HfSSe (space group P-3m1), sheet, 3 layers
functional: PBE+D3(BJ)
cleavage energy: 0.43 J/m²

HfSnTe3S (space group Pm), sheet, 1 layer
functional: PBE+D3(BJ)
cleavage energy: 0.37 J/m²

tantalum molybdenum sulfide TaMoS4 (space group Cm), sheet, 2-layer slab
functional: PBE+D3(BJ)
cleavage energy: 0.63 J/m²

BiSbSe2Te (space group R3m), sheet, 2-layer slab
functional: rVV10
cleavage energy: 0.44 J/m²

Sc2SeTe2 (space group R-3m), sheet, 3-layer slab
functional: PBE+D3(BJ)
cleavage energy: 0.50 J/m²

GeCrTe3 (space group R-3), sheet, 2-layer slab
functional: r2SCAN+D3(BJ)
cleavage energy: 0.34 J/m²

WMo2S3Se3 (space group Cm), sheet, 2-layer slab
functional: PBE+D3(BJ)
cleavage energy: 0.56 J/m²

rhombohedral Bi2Se3 (space group R-3m), sheet, 3-layer slab
functional: PET-OMat-S+D3(BJ) (machine-learned potential)
cleavage energy: 0.37 J/m²

Janus PtSSe (space group P3m1), sheet, 2-layer slab
functional: PBE+D3(BJ)
cleavage energy: 0.71 J/m²

brucite MgH2O2, sheet, 3-layer slab
functional: rev-vdW-DF2
cleavage energy: 0.48 J/m²

W3S4Se2 (space group Cm), sheet, 2 layers
functional: PBE+D3(BJ)
cleavage energy: 0.60 J/m²

ordered InSe0.5S0.5 (space group R3m), sheet, 4-layer slab
functional: PBE+D3(BJ)
cleavage energy: 0.31 J/m²